| Formula | Symmetry | Theory | Result |
|---|---|---|---|
| MgIn2S4 | Pnma | r²SCAN | 5s-projected electron count per In site in the occupied bands 0.9; In 5s-band center vs. VBM (occupied states) -5.89 eV; 5p-projected electron count per In site in the occupied bands 1.5; 3p-projected electron count per S site in the occupied bands 4.9; S 3p-band center vs. VBM (occupied states) -1.93 eV |
| cesium gadolinium tungsten oxide (CsGdW2O8) | No. 164 | r²SCAN | 5p-projected electron count per Cs site in the occupied bands 6.0; Cs 5p-band center vs. VBM (occupied states) -5.40 eV; 5d-projected electron count per Gd site in the occupied bands 1.1; Gd 5d-band center vs. VBM (occupied states) -2.51 eV; 4f-projected electron count per Gd site in the occupied bands 7.1; Gd 4f-band center vs. VBM (occupied states) -1.60 eV |
| barium strontium yttrium oxide (Ba2SrYO4) | No. 10 | r²SCAN | 5p-projected electron count per Ba site in the occupied bands 5.8; band center ε_5p − E_F of occupied Ba states -14.22 eV; 4d-projected electron count per Y site in the occupied bands 1.3; band center ε_4d − E_F of occupied Y states -4.71 eV; 2p-projected electron count per O site in the occupied bands 5.2; band center ε_2p − E_F of occupied O states -4.48 eV |
| AsFe2LaN | No. 63 | r²SCAN | 5d-projected electron count per La site in the occupied bands 1.8; band center ε_5d − E_F of occupied La states -3.43 eV; 4f-projected electron count per La site in the occupied bands 0.2; band center ε_4f − E_F of occupied La states -2.54 eV; 3d-projected electron count per Fe site in the occupied bands 6.6; band center ε_3d − E_F of occupied Fe states -3.29 eV |